Co15GaB16 (Cm) by DFT (r2SCAN) => net magnetic moment 0.00 μB/formula unit
AuPd2BaP (P4/nmm) by DFT (r2SCAN) => net magnetic moment 0.00 μB/formula unit
Au2Co2Se5 (C2/m) by r2SCAN+rVV10 => net magnetic moment 0.00 μB/formula unit
heideite (Ti2FeS4) by DFT (r2SCAN) => net magnetic moment 2.15 μB/formula unit
Zr4CN (I41md) by DFT (r2SCAN) => net magnetic moment 0.00 μB/formula unit
MgEu2H6 (P-3m1) by PBEsol+U+SOC => net magnetic moment 13.92 μB/formula unit
BiF3 (Ama2) by DFT (PBEsol) => net magnetic moment 0.00 μB/formula unit
Na3Al7P8 (P3m1) by r2SCAN+rVV10 => net magnetic moment 0.00 μB/formula unit
Al3SmSrO7 (Cmm2) by DFT (r2SCAN) (remark: 4f moments left out) => net magnetic moment 0.00 μB/formula unit
InTm3 (Pm-3m) by DFT (r2SCAN) (remark: 4f moments left out) => net magnetic moment 1.45 μB/formula unit
Zr2FeF11 (Ibam) by r2SCAN+U => net magnetic moment 0.00 μB/formula unit
CoIr2Mo (Ama2) by TM (remark: other calculations of this phase find no net moment) => net magnetic moment 1.01 μB/formula unit
Mn4O3F2 (Pmma) by r2SCAN+U => net magnetic moment 0.00 μB/formula unit
MoCoF6 (R-3) by hybrid DFT (HSE06) (remark: not the ground state) => net magnetic moment 5.00 μB/formula unit
PdFe3Ti4 (P4/mmm) by DFT (r2SCAN) (remark: doubtful) => net magnetic moment 1.11 μB/formula unit
MnAgNaTe2 (Fdd2) by r2SCANh => net magnetic moment 0.00 μB/formula unit
Cr3Sr2O8 (P-1) by r2SCAN+U => net magnetic moment 6.00 μB/formula unit
FePbO3 (Pm-3m) by rSCAN => net magnetic moment 3.94 μB/formula unit
Mg3SbAs (P3m1) by r2SCAN+rVV10 => net magnetic moment 0.00 μB/formula unit
L12 FePd3 by DFT (PBE) => net magnetic moment 4.31 μB/formula unit
Rb2GeTe5 (I4/mcm) by DFT (r2SCAN) => net magnetic moment 0.00 μB/formula unit
V3K2O8 (P4bm) by r2SCAN+U => net magnetic moment 1.00 μB/formula unit
K5TlP2S (Imm2) by DFT (r2SCAN) => net magnetic moment 0.00 μB/formula unit
YB (Cmcm) by DFT (r2SCAN) => net magnetic moment 0.00 μB/formula unit
AgLu4C2I (P-6m2) by r2SCAN+rVV10 => net magnetic moment 0.98 μB/formula unit
ThCr2Si2-type Ru2BaAs2 (I4/mmm) by DFT (r2SCAN) => net magnetic moment 0.00 μB/formula unit
Nb4Se (P42/m) by r2SCAN+rVV10 => net magnetic moment 0.00 μB/formula unit
NpSb (P4/mmm) by WC => net magnetic moment 4.43 μB/formula unit
PbSnS3 (Pnma) by HSE06+D3 => net magnetic moment 0.00 μB/formula unit
L12 Pt3Mn by DFT (PBEsol) => net magnetic moment 4.19 μB/formula unit
defect chalcopyrite Ga2MnS4 by DD-r2SCANH (remark: other calculations of this phase find no net moment) => net magnetic moment 5.00 μB/formula unit
TaPb2FeO6 (Pmna) by DFT (LDA) (remark: not the ground state) => net magnetic moment 3.73 μB/formula unit